Computed values

r2SCAN predicts that UPS [P4/nmm, #129] has a cell volume (Z = 2) of 120.0 Å³.